| formula | symmetry | method | remark | net moment [μB/formula unit] |
|---|---|---|---|---|
| CuSeO₃ | #2 | LDA+U | not the ground state | 1.0 |
| CoNi15Zn4 | P4/mmm | r²SCAN | - | 10.07 |
| V5Si3 | I4/mcm | BEEF-vdW | - | 0.00 |
| Sc4CoCu2Al | R-3m | r²SCAN | - | 0.01 |
| CaNi₃Mn₄O₁₂ | #204 | r²SCAN | - | 6.0 |
| Ti6Rh4Au3 | I4/mmm | r²SCAN | the magnetic order is undecided | 3.42 |
| TlNbO3 | Fd-3m | GGA-PBEsol | - | 0.00 |
| Y4P3S | I4/mmm | r2SCAN+rVV10 | - | 0.00 |
| PbBi₄S₇ | #12 | r²SCAN | - | 0.00 |
| Ni₅B₂ | #15 | GGA-PBEsol | - | 0.00 |
| RbSc(CO3)2 | R-3 | r²SCAN | - | 0.00 |
| Np₂N₂Se | #164 | r²SCAN | - | 0.00 |
| ZnGa₂GeAs₄ | #121 | r2SCAN+rVV10 | - | 0.00 |
| SiTe | #160 | r²SCAN | - | 0.00 |
| Sc5CoZn4 | P4/mmm | r²SCAN | - | 0.46 |
| Ti₁₅TcN₈ | #44 | r²SCAN | - | 0.00 |
| VFeSb | F-43m | GGA-PBE | - | 0.00 |
| Be3SiAs2Se2 | Pmc21 | r²SCAN | - | 0.00 |